First-principles data

Task: estimate the HSE06 result for a Sb atom occupying a Mo lattice site (SbMo) in Mo2O4(P2O7) (Pnma) (4c lattice site at (-0.0, 0.25, 0.22) in reduced coordinates).
Answer: (0/-1) thermodynamic transition level above the valence band edge 2.89 eV and (0/-1) thermodynamic transition level below the conduction band edge 1.33 eV

Q: What does r2SCAN give for LaPdZn3 (P6_3/mmc)?
A: The average Bader volume of La is 23.3 Å3, the average Bader volume of Pd is 19.8 Å3 and the average Bader volume of Zn is 18.1 Å3.

Q: What does r²SCAN + SOC give for Zn2InSbO6 (C2/c)?
A: The spin splitting of the valence band is 0.00 meV, the spin-splitting parameter α of the valence band is 0.00 eV Å, the magnitude of the conduction-band spin splitting is 0.00 meV and the spin-splitting coefficient α for conduction electrons is 0.00 eV Å.

Q: What does r²SCAN + SOC give for holes in PrOI (P4/nmm)?
A: The Seebeck coefficient α for a doping density of 1e+18/cm³ at 900 K is 731 uV/K, the Seebeck coefficient α for a doping density of 1e+19/cm³ at 900 K is 533 uV/K, the Seebeck coefficient α for a doping density of 1e+20/cm³ at 900 K is 337 uV/K and the Seebeck coefficient α for a doping density of 1e+21/cm³ at 900 K is 154 uV/K.

Task: estimate the r2SCAN result for Zr6Fe2Zn (Immm).
Answer: average Bader volume of Zr 18.8 Å3, average Bader volume of Fe 20.8 Å3 and average Bader volume of Zn 23.4 Å3

Task: estimate the r²SCAN+rVV10 result for CsRbSnTeS2 (C2/m).
Answer: distance to the convex hull 1 meV per atom, atomization energy per atom 3.34 eV per atom, mass density 3.95 g/cm³ and formation energy per atom including spin-orbit coupling -1.047 eV per atom

Task: estimate the r2SCAN result for HfPdAuAl (F-43m) (spin-paired calculation).
Answer: mass density 12.43 g/cm³, atomization energy per atom 5.05 eV per atom and DOS(EF) 0.405 per eV per atom

Q: What does r2SCAN give for YMgGa2 (P4/mmm)?
A: The formation energy is -0.50 eV per atom.

Q: What does r²SCAN+U+rVV10 give for C12H24Ca2CoN6O24 (P-1)?
A: The electron occupation of the 3d subshell per cobalt atom is 7.2, the band center ε_3d − E_VBM of occupied Co states is -2.18 eV, the electron occupation of the 2p subshell per carbon atom is 2.1, the band center ε_2p − E_VBM of occupied C states is -5.78 eV, the electron occupation of the 2p subshell per oxygen atom is 4.8 and the band center ε_2p − E_VBM of occupied O states is -4.06 eV.

Task: estimate the r2SCAN result for CuSc5S8 (F-43m).
Answer: εs 14.6

Q: What does G0W0+BSE give for C7H7NO3S (P-1)?
A: The Eb (lowest direct exciton) is 1.993 eV and the excitation energy of the lowest-lying bright excitonic state is 3.361 eV.

Task: estimate the r2SCAN result for the (10-11) surface of Hf3TiN4 (R-3m) (ending in Hf over Hf, N and N).
Answer: E_vac − EF 3.74 eV

Task: estimate the r²SCAN+rVV10 result for the orthorhombic LiB3O5 (100)/rhombohedral Ba3W2O9 (01-12) interface.
Answer: work per unit area to separate the interface into two free surfaces 0.636 J m⁻², shortest distance across the interface 1.52 angstrom and interfacial dipole shift 1.25 eV

Q: What does r²SCAN with HSE06 band edges give for a N atom occupying an O lattice site (NO) in pyrochlore Y2Ge2O7 (48f site at (0.42, 0.12, 0.12), most favorable growth conditions for the defect) (remark: further charges may be stable)?
A: The E_f(q = +1, EF = E_VBM) is 1.63 eV, the E_f(q = 0, EF = E_VBM) is 2.96 eV and the E_f(q = -1, EF = E_VBM) is 5.34 eV.

Task: estimate the HSE06 result for a Zr atom occupying an Y lattice site (ZrY) in Y2Si2O7 (P2_1/m).
Answer: (+1/0) thermodynamic transition level above the valence band edge 5.22 eV, (+1/0) thermodynamic transition level below the conduction band edge 1.85 eV, (-2/-3) thermodynamic transition level above the valence band edge 6.60 eV and (-2/-3) thermodynamic transition level below the conduction band edge 0.47 eV

Task: estimate the PBEsol result for the (1 0 0) facet of ScZr2Co (Pnma) (thickness t = 9.2 Å).
Answer: E_vac − EF 3.61 eV